CoRh₄Ga₅ [P4/mmm]
functional: r2SCAN
magnetic moment per atom: 0.1 μB per atom